Computed values

According to r2SCAN shifted to the HSE06 gap, Li4BiGaO6 (C2) has an energy at which direct absorption first reaches 1 per micrometre of 3.94 eV, a calculated offset of the absorption onset above the band gap of 0.18 eV, an energy at which direct absorption first reaches 10 per micrometre of 4.31 eV, a linear absorption coefficient (direct transitions, 589 nm) of 0.00 per μm and an ideal PCE at 0.5 μm absorber thickness (direct transitions only) of 0.1 %.
According to r2SCAN shifted to the HSE06 gap, Li3CuO2F2 (Cmmm) has an energy at which direct absorption first reaches 1 per micrometre of 3.65 eV, a calculated offset of the absorption onset above the band gap of 0.68 eV, an energy at which direct absorption first reaches 10 per micrometre of 4.49 eV, a linear absorption coefficient (direct transitions, 589 nm) of 0.00 per μm and an ideal PCE at 0.5 μm absorber thickness (direct transitions only) of 0.7 %.
At the r2SCAN+rVV10 shifted to the HSE06 gap level, C4H11BBrF4N (P21/m) shows an energy at which direct absorption first reaches 1 per micrometre of 6.95 eV, a calculated offset of the absorption onset above the band gap of 0.28 eV, an energy at which direct absorption first reaches 10 per micrometre of 9.09 eV, a linear absorption coefficient (direct transitions, 589 nm) of 0.00 per μm and an ideal PCE at 0.5 μm absorber thickness (direct transitions only) of 0.0 %.
At the r2SCAN+U+rVV10 shifted to the HSE06 gap level, KCaVCl6 (P-31c) shows an energy at which direct absorption first reaches 1 per micrometre of 3.14 eV, a calculated offset of the absorption onset above the band gap of 0.12 eV, an energy at which direct absorption first reaches 10 per micrometre of 4.79 eV, a linear absorption coefficient (direct transitions, 589 nm) of 0.00 per μm and an ideal PCE at 0.5 μm absorber thickness (direct transitions only) of 0.9 %.